Calculations on n-type carriers in hexagonal MoZnN2 in P63mc with HSE06 + spin-orbit coupling yield a S at carrier concentration 1e+18 cm⁻³ and T = 600 K of -536 uV/K, a S at carrier concentration 1e+19 cm⁻³ and T = 600 K of -435 uV/K, a S at carrier concentration 1e+20 cm⁻³ and T = 600 K of -245 uV/K and a S at carrier concentration 1e+21 cm⁻³ and T = 600 K of -94 uV/K.
With HSE06 + spin-orbit coupling, we obtain for n-type carriers in trigonal V2BaO6 in P-31m a S at carrier concentration 1e+18 cm⁻³ and T = 600 K of -745 uV/K, a S at carrier concentration 1e+19 cm⁻³ and T = 600 K of -547 uV/K, a S at carrier concentration 1e+20 cm⁻³ and T = 600 K of -348 uV/K and a S at carrier concentration 1e+21 cm⁻³ and T = 600 K of -152 uV/K.
Calculations on n-type carriers in monoclinic GaBa2SbO in P21/m with HSE06 + spin-orbit coupling yield a S at carrier concentration 1e+18 cm⁻³ and T = 600 K of -400 uV/K, a S at carrier concentration 1e+19 cm⁻³ and T = 600 K of -246 uV/K and a S at carrier concentration 1e+20 cm⁻³ and T = 600 K of -101 uV/K.
Calculations on p-type carriers in rhombohedral ZrMgO3 in R3c with HSE06 + spin-orbit coupling yield a S at carrier concentration 1e+18 cm⁻³ and T = 600 K of 895 uV/K, a S at carrier concentration 1e+19 cm⁻³ and T = 600 K of 696 uV/K, a S at carrier concentration 1e+20 cm⁻³ and T = 600 K of 498 uV/K and a S at carrier concentration 1e+21 cm⁻³ and T = 600 K of 299 uV/K.
Calculations on n-type carriers in tetragonal CdBaPF in P4/nmm with r²SCAN + spin-orbit coupling yield a S at carrier concentration 1e+18 cm⁻³ and T = 600 K of -467 uV/K, a S at carrier concentration 1e+19 cm⁻³ and T = 600 K of -273 uV/K and a S at carrier concentration 1e+20 cm⁻³ and T = 600 K of -106 uV/K.
Calculations on p-type carriers in monoclinic Al2CaSiO6 in Cc with r²SCAN + spin-orbit coupling (remark: The holes are so heavy that they may hop rather than move in bands, which the calculation assumes) yield a S at carrier concentration 1e+18 cm⁻³ and T = 600 K of 850 uV/K, a S at carrier concentration 1e+19 cm⁻³ and T = 600 K of 652 uV/K, a S at carrier concentration 1e+20 cm⁻³ and T = 600 K of 454 uV/K and a S at carrier concentration 1e+21 cm⁻³ and T = 600 K of 256 uV/K.
With HSE06 + spin-orbit coupling, we obtain for p-type carriers in monoclinic Mo2ZnO7 in P21 (remark: The holes are so heavy that they may hop rather than move in bands, which the calculation assumes) a S at carrier concentration 1e+18 cm⁻³ and T = 600 K of 774 uV/K, a S at carrier concentration 1e+19 cm⁻³ and T = 600 K of 576 uV/K, a S at carrier concentration 1e+20 cm⁻³ and T = 600 K of 377 uV/K and a S at carrier concentration 1e+21 cm⁻³ and T = 600 K of 176 uV/K.
With r²SCAN + spin-orbit coupling, we obtain for n-type carriers in orthorhombic BaSi in Cmcm (remark: The undoped crystal's own electrons and holes change the coefficient by 10 μV/K or more up to 10²¹ per cm³ at 300 K, up to 10²¹ at 600 K and up to 10²¹ at 900 K, and the second set's often at heavier doping and lower temperature too. Those values hang on the overlap, and on giving electrons and holes the same relaxation time. r2SCAN can close a real gap. HSE06 gives these bands no gap) a S at carrier concentration 1e+18 cm⁻³ and T = 600 K of -3 uV/K, a S at carrier concentration 1e+19 cm⁻³ and T = 600 K of -3 uV/K, a S at carrier concentration 1e+20 cm⁻³ and T = 600 K of -6 uV/K and a S at carrier concentration 1e+21 cm⁻³ and T = 600 K of -27 uV/K.